Calculations on CdZnTe2 (P-4m2) (+3% uniaxial strain along [110]) with HSE06 yield a lowest photon energy hν with α ≥ 10 μm⁻¹ of 2.969 eV, a 589 nm reflectivity of 24.75 %, an index of refraction at 589 nm of 2.971, an imaginary part of the refractive index at 589 nm of 0.153, an index of refraction at 193 nm of 1.981 and an imaginary part of the refractive index at 193 nm of 1.925.